- HfWO<sub>4</sub> (No. 123): PET-OMat-S (machine-learned potential) volume of the conventional unit cell 65.02 Å³, number of atoms in the cell 6
- Al<sub>2</sub>TeO<sub>6</sub> (No. 62): r2SCAN volume of the conventional unit cell 351.0 Å³, number of atoms in the cell 36
- Ni<sub>3</sub>Co<sub>4</sub>Pt<sub>3</sub> (No. 156): PBEsol volume of the conventional unit cell (Z = 1) 121.7 Å³
- LuScAl<sub>2</sub>O<sub>6</sub> (No. 155): SevenNet-0 (machine-learned potential) volume of the conventional unit cell (hexagonal axes) 296.7 Å³, number of atoms in the cell 30
- Sr<sub>2</sub>ZnBi<sub>2</sub> (No. 36): vdW-DF-cx volume of the conventional unit cell 655.1 Å³, number of atoms in the cell 20
- KGa3O5 (Pna21): r2SCAN volume of the conventional unit cell (Z = 4) 514.1 Å³
- LaPd<sub>5</sub> (No. 191): r2SCAN volume of the conventional unit cell (6 atoms) 110.5 Å³, volume per atom 18.42 Å³
- ordered CsI<sub>0.5</sub>Br<sub>0.5</sub> (No. 225): PBEsol volume of the conventional unit cell (16 atoms) 679.0 Å³